Simulation summary

formula	space group	method	result
Y6PtTe3S2	C2/m	r²SCAN+rVV10	worst-axis resistivity scaling figure of merit ρ0 × λ 56.0 ×10⁻¹⁶ Ω m²
DyFeSi	P4/nmm	DFT (r2SCAN)	worst-axis resistivity scaling figure of merit ρ0 × λ 27.9 ×10⁻¹⁶ Ω m²
ScMgAu4Al2	R-3m	DFT (r2SCAN)	worst-axis resistivity scaling figure of merit ρ0 × λ 13.0 ×10⁻¹⁶ Ω m²
V3NiIr2	Cmmm	DFT (r2SCAN)	worst-axis resistivity scaling figure of merit ρ0 × λ 12.8 ×10⁻¹⁶ Ω m²
La6Ru2Ir	C2/m	DFT (r2SCAN)	worst-axis resistivity scaling figure of merit ρ0 × λ 34.3 ×10⁻¹⁶ Ω m²; transport spin polarisation 5 %
Pt3Cu3Ga2	Pmmm	DFT (r2SCAN)	worst-axis resistivity scaling figure of merit ρ0 × λ 21.1 ×10⁻¹⁶ Ω m²
Cs3KCa2F9	P-3m1	DFT (r2SCAN)	worst-axis resistivity scaling figure of merit ρ0 × λ 111 ×10⁻¹⁶ Ω m²; transport spin polarisation -100 %
Ca2Cu3Ga4Si	P-4m2	DFT (r2SCAN)	worst-axis resistivity scaling figure of merit ρ0 × λ 20.7 ×10⁻¹⁶ Ω m²